r²SCAN gives tetragonal Ga2ZnCo2 (#127) a first-neighbor distance r(Co–Ga) of 2.41 Å and a first-neighbor distance r(Co–Zn) of 2.47 Å.

r2SCAN+rVV10 predicts that SrAg5Te4 (Immm) has a first-neighbor distance r(Ag–Te) of 2.78 Å and a first-neighbor distance r(Sr–Te) of 3.28 Å.

r2SCAN+rVV10 predicts that BaRuInP (P4/nmm) has a first-neighbor distance r(Ru–P) of 2.34 Å, an In–In nearest-neighbor distance of 2.89 Å and a first-neighbor distance r(Ba–P) of 3.35 Å.

r²SCAN predicts that rhombohedral Ti7Cu4S16 (#160) has a first-neighbor distance r(Cu–S) of 2.23 Å and a first-neighbor distance r(Ti–S) of 2.36 Å.

r²SCAN gives orthorhombic PdCaP2O7 (#74) a first-neighbor distance r(P–O) of 1.48 Å, a first-neighbor distance r(Pd–O) of 2.03 Å and a first-neighbor distance r(Ca–O) of 2.28 Å.

r2SCAN+rVV10 gives monoclinic C18H38N4O7 (#5) a first-neighbor distance r(H–O) of 0.99 Å, a first-neighbor distance r(H–N) of 1.02 Å, a first-neighbor distance r(C–H) of 1.09 Å and a first-neighbor distance r(C–O) of 1.23 Å.

r²SCAN predicts that monoclinic TaYPb2O6 (#12) has a first-neighbor distance r(Ta–O) of 1.98 Å, a first-neighbor distance r(Y–O) of 2.25 Å and a first-neighbor distance r(Pb–O) of 2.55 Å.

r²SCAN predicts that TaW5Mo2 (Pbam) has a first-neighbor distance r(W–Mo) of 2.73 Å, a W–W nearest-neighbor distance of 2.73 Å and a first-neighbor distance r(Ta–Mo) of 2.76 Å.

r²SCAN gives tetragonal Ru2LaGeP (#107) a first-neighbor distance r(Ru–P) of 2.33 Å, a first-neighbor distance r(Ru–Ge) of 2.45 Å and a first-neighbor distance r(La–Ru) of 3.23 Å.

r²SCAN gives monoclinic Pd2Ba5 (#15) a first-neighbor distance r(Ba–Pd) of 3.19 Å.

r²SCAN gives rhombohedral Al2AgLa (#166) a first-neighbor distance r(Ag–Al) of 2.72 Å, a first-neighbor distance r(La–Ag) of 3.29 Å and a first-neighbor distance r(La–Al) of 3.30 Å.

r²SCAN gives Ca8N (Fm-3m) a first-neighbor distance r(Ca–N) of 2.49 Å and a Ca–Ca nearest-neighbor distance of 3.52 Å.

r²SCAN gives monoclinic Mo9Ta (#11) a Mo–Mo nearest-neighbor distance of 2.70 Å and a first-neighbor distance r(Ta–Mo) of 2.76 Å.

r²SCAN predicts that orthorhombic GaZnSc3 (#63) has a first-neighbor distance r(Sc–Zn) of 2.86 Å and a first-neighbor distance r(Sc–Ga) of 2.88 Å.

r²SCAN gives monoclinic GeOSe (#9) a first-neighbor distance r(Ge–O) of 1.76 Å and a first-neighbor distance r(Ge–Se) of 2.34 Å.

r2SCAN+rVV10 gives monoclinic Sr3AsN (#12) a first-neighbor distance r(Sr–N) of 2.42 Å and a first-neighbor distance r(Sr–As) of 3.31 Å.

r2SCAN+U predicts that triclinic LiCrPO4F (#2) has a first-neighbor distance r(P–O) of 1.52 Å, a first-neighbor distance r(Li–F) of 1.92 Å and a first-neighbor distance r(Cr–O) of 1.93 Å.

r2SCAN+rVV10 gives orthorhombic ZnYCsTe2Se (#63) a first-neighbor distance r(Zn–Se) of 2.58 Å, a first-neighbor distance r(Zn–Te) of 2.62 Å, a first-neighbor distance r(Y–Se) of 2.90 Å and a first-neighbor distance r(Cs–Se) of 3.71 Å.

r²SCAN gives hexagonal V2Nb3Si3 (#193) a V–V nearest-neighbor distance of 2.49 Å, a first-neighbor distance r(V–Si) of 2.57 Å and a first-neighbor distance r(Nb–Si) of 2.59 Å.

r²SCAN gives rhombohedral Ag2Ca4Ge (#166) a first-neighbor distance r(Ca–Ag) of 3.13 Å and a first-neighbor distance r(Ca–Ge) of 3.14 Å.

r²SCAN gives monoclinic PdY2GeSi (#12) a Si–Si nearest-neighbor distance of 2.47 Å, a first-neighbor distance r(Pd–Si) of 2.48 Å, a Ge–Ge nearest-neighbor distance of 2.64 Å, a first-neighbor distance r(Y–Ge) of 2.94 Å and a first-neighbor distance r(Y–Si) of 2.98 Å.

r²SCAN predicts that Ni5Ge (Cmmm) has a Ni–Ni nearest-neighbor distance of 2.46 Å and a first-neighbor distance r(Ni–Ge) of 2.48 Å.

r²SCAN gives monoclinic LaBSe3 (#14) a B–B nearest-neighbor distance of 1.70 Å, a first-neighbor distance r(B–Se) of 2.07 Å and a first-neighbor distance r(La–Se) of 3.04 Å.

r2SCAN+rVV10 gives RbTl2YCl6 (R3) a first-neighbor distance r(Y–Cl) of 2.62 Å, a first-neighbor distance r(Rb–Cl) of 3.12 Å and a first-neighbor distance r(Tl–Cl) of 3.13 Å.

r2SCAN+U+rVV10 predicts that Cs2MnI5 (P4/mmm) has a first-neighbor distance r(Mn–I) of 2.81 Å and a first-neighbor distance r(Cs–I) of 3.97 Å.

r2SCAN+U predicts that triclinic V2CoCuO7 (#1) has a first-neighbor distance r(V–O) of 1.64 Å, a first-neighbor distance r(Cu–O) of 1.93 Å and a first-neighbor distance r(Co–O) of 1.98 Å.

r²SCAN gives trigonal Zr2PuBa3O9 (#164) a first-neighbor distance r(Zr–O) of 2.09 Å, a first-neighbor distance r(Pu–O) of 2.21 Å and a first-neighbor distance r(Ba–O) of 2.98 Å.

r2SCAN+rVV10 gives rock-salt EuTe (Fm-3m) a first-neighbor distance r(Eu–Te) of 3.25 Å.

r²SCAN predicts that trigonal ZnLiNaS2 (#156) has a first-neighbor distance r(Zn–S) of 2.31 Å, a first-neighbor distance r(Li–S) of 2.35 Å and a first-neighbor distance r(Na–S) of 2.82 Å.

r2SCAN+rVV10 gives monoclinic Bi2PtSr2 (#12) a first-neighbor distance r(Pt–Bi) of 2.77 Å and a first-neighbor distance r(Sr–Pt) of 3.31 Å.

r²SCAN predicts that orthorhombic ZnCa3O4 (#65) has a first-neighbor distance r(Zn–O) of 2.26 Å and a first-neighbor distance r(Ca–O) of 2.33 Å.

r²SCAN gives monoclinic NpSrLi2F8 (#5) a first-neighbor distance r(Li–F) of 1.89 Å, a first-neighbor distance r(Np–F) of 2.24 Å and a first-neighbor distance r(Sr–F) of 2.44 Å.